Compound; Space group; Method; Isochoric specific heat capacity (298 K) [J/(g K)]
monoclinic InIrSe3; No. 12; r2SCAN meta-GGA; 0.217
monoclinic CsNa2Be6(BO3)5; No. 5; r2SCAN meta-GGA; 0.772